Within r2SCAN meta-GGA, thallium yttrium iodide (TlYI4) in P-1, #2 is found to have a magnetic moment of 0.00 μ_B/atom.